Calculated properties

PET-MAD-S 1.6 (machine-learned potential) gives CoCu3Al8 (C2) a cell volume V of 340.6 Å³ and a number of formula units Z of 2.

r²SCAN predicts that Na3Np3SnS8 (R-3m, no. 166) has a cell volume V (hexagonal axes) of 1121 Å³ and a number of formula units Z of 3.

TM gives MnOsSi4 (P4/mmm, no. 123) a cell volume V (6 atoms) of 81.30 Å³.

MACE-MPA-0 (machine-learned potential) predicts that CeCuPO (R-3m, no. 166) has a cell volume V (hexagonal axes, Z = 6) of 393.1 Å³ and a volume per atom of 16.38 Å³.

r²SCAN gives Ba2VReO8 (I-4, no. 82) a cell volume V of 388.3 Å³ and a number of formula units Z of 2.

GGA-PBEsol gives LaFe2Ge (P6_3/mmc, no. 194) a cell volume V of 147.1 Å³ and a number of atoms in the cell of 8.

r2SCAN+rVV10 gives Sr2Pd3O5 (Cmmm, no. 65) a cell volume V of 280.0 Å³ and a number of atoms in the cell of 20.

PET-OMat-S (machine-learned potential) predicts that AuPd3Sn4 (C2/m, no. 12) has a cell volume V (16 atoms) of 342.0 Å³.